* Rb$_{2}$AgAuTe$_{2}$ (No. 187), cell parameters taken from K$_{2}$AgAuTe$_{2}$: GGA-PBEsol frequency of the lowest Γ-point optical mode (negative values denote imaginary frequencies) 39.55 cm-1
* BeAg2GeSe4 (I-4, tetragonal), phosphorus atom occupying a selenium lattice site (P_Se), 1 in 16: GAM (remark: doubtful: it includes the strain energy of another functional's geometry) energy of substitution 1.48 eV
* C9H16B9CoP2 (P-1): r2SCAN+rVV10 energy spacing of the two uppermost valence bands 0.17 eV
* Hf2TlN (P6_3/mmc): r²SCAN D$_{calc}$ 14.08 g/cm³, cohesive energy (E$_{coh}$) 5.90 eV atom⁻¹, electronic DOS g(E$_{F}$) 0.372 per eV per atom